Crystal  Space group  Method  Average effective mass of holes [m_e]
ZrAg2Sr2S5  C2/m  r²SCAN, without spin-orbit coupling, averaged at 300 K, over all directions  0.64